Simulation summary

formula  symmetry  theory  remark  result
Ca1 Fe4 O7  P-3  r²SCAN+U  -  volume of the unit cell 826.6 Å³; number of atoms in the cell 72; volume per atom 11.48 Å³
BaCaTi2O6  Pmm2  HSE  -  volume of the unit cell 121.9 Å³; number of formula units Z 1
Al9 Cd1 Mn1 Mo1  P-6m2  MACE-MPA-0 (machine-learned potential)  doubtful: it relaxed to a cell whose proportions differ from the given one's by over 8%  volume of the unit cell 204.3 Å³; number of formula units Z 1
In1 Nb3  P4/mmm  r²SCAN  -  volume of the unit cell 75.42 Å³; number of atoms in the cell 4